Simulation summary

FrRbTe2 [Pnma] by r2SCAN+rVV10 → electric field gradient V<sub>zz</sub> at Te 86.1 ×10²¹ V/m², electric field gradient asymmetry η at the tellurium nucleus 0.00
SrYCuS<sub>3</sub> [P2<sub>1</sub>/m, #11] by r2SCAN meta-GGA → electric field gradient V<sub>zz</sub> at Cu 1.16 ×10²¹ V/m², electric field gradient asymmetry η at the copper nucleus 0.30, absolute value of eQV_zz/h at the copper nucleus 6.17 MHz, highest-frequency Cu NQR line 3.13 MHz
Y<sub>5</sub>CuZn<sub>4</sub> [P4/mmm, #123] by r2SCAN meta-GGA → electric field gradient V<sub>zz</sub> at Cu -0.26 ×10²¹ V/m², electric field gradient asymmetry η at the copper nucleus 0.00, absolute value of eQV_zz/h at the copper nucleus 1.40 MHz, highest-frequency Cu NQR line 0.701 MHz
Sn4OS3 [Pmn21] by r2SCAN+rVV10 → electric field gradient V<sub>zz</sub> at O -7.22 ×10²¹ V/m², electric field gradient asymmetry η at the oxygen nucleus 0.14, absolute value of eQV_zz/h at the oxygen nucleus 4.47 MHz, highest-frequency O NQR line 1.33 MHz
ZnMo<sub>2</sub>O<sub>4</sub> [P-1, #2] by r2SCAN+U → electric field gradient V<sub>zz</sub> at Zn 15.1 ×10²¹ V/m², electric field gradient asymmetry η at the zinc nucleus 0.39, absolute value of eQV_zz/h at the zinc nucleus 44.5 MHz, highest-frequency Zn NQR line 13.0 MHz
NbFe<sub>2</sub>Ni [P4/mmm, #123] by r2SCAN meta-GGA → electric field gradient V<sub>zz</sub> at Ni -1.44 ×10²¹ V/m², electric field gradient asymmetry η at the nickel nucleus 0.00, absolute value of eQV_zz/h at the nickel nucleus 5.64 MHz, highest-frequency Ni NQR line 2.82 MHz
Ba<sub>2</sub>CaSnS<sub>4</sub> [P2/m, #10] by r2SCAN+rVV10 → electric field gradient V<sub>zz</sub> at Ca 0.72 ×10²¹ V/m², electric field gradient asymmetry η at the calcium nucleus 0.02, absolute value of eQV_zz/h at the calcium nucleus 0.713 MHz, highest-frequency Ca NQR line 0.153 MHz, electric field gradient V<sub>zz</sub> at Sn 0.30 ×10²¹ V/m², electric field gradient asymmetry η at the tin nucleus 0.59
FeMo<sub>2</sub>S<sub>4</sub> [C2/c, #15] by r2SCAN meta-GGA → electric field gradient V<sub>zz</sub> at Fe 14.3 ×10²¹ V/m², electric field gradient asymmetry η at the iron nucleus 0.41
ZrPdAuAl [P6<sub>3</sub>mc, #186] by r2SCAN meta-GGA → electric field gradient V<sub>zz</sub> at Zr -7.33 ×10²¹ V/m², electric field gradient asymmetry η at the zirconium nucleus 0.00, absolute value of eQV_zz/h at the zirconium nucleus 31.2 MHz, highest-frequency Zr NQR line 9.36 MHz, electric field gradient V<sub>zz</sub> at Pd 0.54 ×10²¹ V/m², electric field gradient asymmetry η at the palladium nucleus 0.00
HfTi<sub>2</sub>Ni<sub>2</sub>Pd<sub>2</sub>As<sub>4</sub> [Pm, #6] by r2SCAN meta-GGA → electric field gradient V<sub>zz</sub> at Hf -6.35 ×10²¹ V/m², electric field gradient asymmetry η at the hafnium nucleus 0.06, absolute value of eQV_zz/h at the hafnium nucleus 518 MHz, highest-frequency Hf NQR line 111 MHz
Na<sub>3</sub>AcBi<sub>2</sub>Se<sub>6</sub> [C2/m, #12] by r2SCAN+rVV10 → electric field gradient V<sub>zz</sub> at Bi -0.60 ×10²¹ V/m², electric field gradient asymmetry η at the bismuth nucleus 0.99, absolute value of eQV_zz/h at the bismuth nucleus 6.10 MHz, highest-frequency Bi NQR line 0.931 MHz, electric field gradient V<sub>zz</sub> at Ac 7.15 ×10²¹ V/m², electric field gradient asymmetry η at the actinium nucleus 0.27
SrPtO<sub>3</sub> [P6<sub>3</sub>mc, #186] by r2SCAN meta-GGA → electric field gradient V<sub>zz</sub> at Sr 1.01 ×10²¹ V/m², electric field gradient asymmetry η at the strontium nucleus 0.00, absolute value of eQV_zz/h at the strontium nucleus 7.41 MHz, highest-frequency Sr NQR line 1.24 MHz, electric field gradient V<sub>zz</sub> at O -12.7 ×10²¹ V/m², electric field gradient asymmetry η at the oxygen nucleus 0.36